r2SCAN+rVV10 predicts that Cs3AgTe [P63/mmc] has a cell volume of 623.1 Å³ and a number of formula units Z of 2.
r2SCAN+rVV10 gives BaCuGeO [I4/mmm] a unit cell volume (16 atoms) of 295.5 Å³.
r2SCAN-L gives ZrFe3Co2 [Imm2] a cell volume of 156.4 Å³, a number of formula units Z of 2 and a volume per atom of 13.04 Å³.
PET-OMat-S+D3(BJ) (machine-learned potential) gives In4Ga4S3Se5 [P3m1] a volume of the conventional unit cell of 411.7 Å³ and a number of formula units Z of 1.